Simulation summary

compound, space group, method, phonon energy ħω below which 50% of the resistivity ρ(77 K) arises [meV]
Pd5TlAs, P4/mmm, PBEsol with spin–orbit coupling, 11
hexagonal PtSrSb, "P-6m2, #187", PBEsol with spin–orbit coupling, 6.8
cubic InIrLi2, "F-43m, #216", PBEsol with spin–orbit coupling, 6.5
orthorhombic Pt2DySi, "Pnma, #62", r²SCAN, 8.5
Ho2Mo2C3, C2/m, r²SCAN, 15
Hf2V3Co, R-3m, r²SCAN, 15
hexagonal SnAgY, "P6_3mc, #186", PBEsol with spin–orbit coupling, 11
SrAg2, Imma, r²SCAN, 8.2
monoclinic Ti2GeSi, "P2_1/m, #11", r²SCAN, 20
hexagonal Ti3AlC2 (titanium aluminum carbide 312), "P6_3/mmc, #194", r²SCAN, 24
cubic GaNi2Mg3, "Fd-3m, #227", r²SCAN, 18
delta′-dititanium nitride, "I4_1/amd, #141", r²SCAN, 16